Calculated properties

Compound  Symmetry  Method  Result
CaNb$_{2}$O$_{4}$  Pbcm  r²SCAN  unit cell volume 352.2 Å³; number of atoms in the cell 28; volume per atom 12.58 Å³
P$_{4}$Sc$_{2}$TbZr  I4/mmm  r²SCAN  unit cell volume 316.2 Å³; number of formula units Z 2